Simulation summary

- triclinic WVMg₂O₆ (space group P1): r2SCAN+U net magnetic moment per f.u. 3.0 μB
- monoclinic IrCu₂O₅ (space group C2/c): r2SCAN meta-GGA magnetic moment 0.66 μB/formula unit
- Pt2Mo-type MoNi2 (space group Immm): r2SCAN+rVV10 magnetic moment 0.00 μB per formula unit
- tetragonal CuLi₃S₂ (space group I4̄2d): HSE06 hybrid DFT total magnetic moment 0.00 μB/formula unit